Simulation summary

Calculations on the hydrogen–hydrogen complex (Hᵢ–Hᵢ) in 2H-tungsten diselenide with HSE06 yield a metastable (2+/1+) double donor level above the valence band of 0.85 eV and a metastable (2+/1+) double donor level below the conduction band of 0.60 eV.

With r²SCAN + spin-orbit coupling, we obtain for positive charge carriers (holes) in scheelite-type lutetium orthovanadate (space group I4₁/a) a Seebeck coefficient S at T = 900 K and doping concentration 1e+18 cm⁻³ of 857 μV/K, a Seebeck coefficient S at T = 900 K and doping concentration 1e+19 cm⁻³ of 658 μV/K, a Seebeck coefficient S at T = 900 K and doping concentration 1e+20 cm⁻³ of 460 μV/K and a Seebeck coefficient S at T = 900 K and doping concentration 1e+21 cm⁻³ of 263 μV/K.